Calculated properties

According to r²SCAN+rVV10, Ba2Be3O5 (space group P321) has a magnetic moment per atom of 0.00 μB per atom. According to TPSS, TiAlRu2 (space group P4/mmm) has a density of states within about 0.2 eV of the Fermi energy of 0.610 states/eV per atom and a Fermi-surface average of vF of 3.892 10⁵ m/s. At the optB88-vdW level, TaZr3Si2Ge2 (space group Pm) shows a formation enthalpy of -0.59 eV/atom. According to DFT (r2SCAN), BaMg2V2O8 (space group I41/acd) has a density of 4.24 g/cm^3, an E_hull (compound itself excluded from the hull) of -22 meV atom⁻¹ and a cohesion energy of 5.85 eV/atom.